PET-MAD-S 1.6 (machine-learned potential) predicts that YRhH6 [R-3m, #166] has a conventional cell volume (hexagonal axes, Z = 3) of 201.1 Å³. r2SCAN+rVV10 predicts that NdPt2O4 [I41/a, #88] has a conventional cell volume of 352.5 Å³ and a number of formula units Z of 4. r2SCAN+U predicts that LiMnVF6 [P42nm, #102] has a conventional cell volume (18 atoms) of 209.7 Å³. r2SCAN predicts that InGaSe2 [R3m, #160] has a conventional cell volume (hexagonal axes) of 338.2 Å³ and a number of formula units Z of 3. r2SCAN predicts that CoAl3 [P4/mmm, #123] has a conventional cell volume of 55.11 Å³, a number of formula units Z of 1 and a volume per atom of 13.78 Å³. PET-OMAD-S (machine-learned potential) gives Ta3Mo4 [C2/m, #12] a conventional cell volume (Z = 2) of 226.9 Å³. PBE gives Mn2NBr [R-3m, #166] (remark: not the ground state) a conventional cell volume (hexagonal axes, 12 atoms) of 163.5 Å³. PET-OMAD-S (machine-learned potential) predicts that defect chalcopyrite ZnGa2Te4 [I-4, #82] has a conventional cell volume (14 atoms) of 413.4 Å³. LDA gives anatase-type ZrO2 a conventional cell volume (Z = 4) of 167.6 Å³. PBEsol predicts that BiSb3 [R-3m, #166] has a conventional cell volume (hexagonal axes) of 751.1 Å³, a number of atoms in the cell of 24 and a volume per atom of 31.30 Å³. PET-OMat-S (machine-learned potential) predicts that NbWAl6 [Cmmm] has a conventional cell volume (16 atoms) of 249.2 Å³ and a volume per atom of 15.57 Å³. r2SCAN+rVV10 predicts that monoclinic Ga2S3 [Cc, #9] has a conventional cell volume of 428.6 Å³, a number of formula units Z of 4 and a volume per atom of 21.43 Å³.